SnAs4Te7 [P-3m1, trigonal] by r2SCAN+rVV10 -> me* (DOS) 0.82 m_e, conduction band effective density of states Nc at 300 K 1.9e+19 cm⁻³, CB1–CB2 separation 0.01 eV, hole effective mass 0.21 m_e, mh* (DOS) 0.82 m_e, effective density of states in the valence band at 300 K 1.9e+19 cm⁻³
BaMn2P2 [I4/mmm] by vdW-DF3-opt2 -> E_form -0.83 eV/atom
MnPt3O8 [R-3m, rhombohedral] by r2SCAN+rVV10 -> magnitude of ms(Mn) with SOC 2.64 μB
ordered Rb0.5Na0.5CdBr3 [R3, rhombohedral] by r2SCAN+rVV10 -> distance to the convex hull 61 meV/atom, cohesive energy (E_coh) 2.70 eV/atom, mass density 4.41 g/cc
Sc5Co2Sb [I4/mcm, tetragonal] by r2SCAN -> ρλ along the worst axis 38.2 ×10⁻¹⁶ Ω m², spin polarization P of the electric current -5 %
NaCrF4 [P21/c] by r2SCAN+U shifted to the HSE06 gap -> index of refraction at 589 nm for light polarized 7° from the c-axis 1.47, refractive index n along [010] at λ = 589 nm 1.48, index of refraction at 589 nm approximately perpendicular to the bc-plane 1.52
L12 Ni3Ge [Pm-3m], +0.8% uniaxial strain along [111] by r2SCAN -> lowest optical-branch frequency at the BZ center (negative for an imaginary mode) 164.9 cm^-1
Sr2GeTe2S2 [P21/m] by r2SCAN+rVV10 -> conduction-band effective mass 0.33 m_e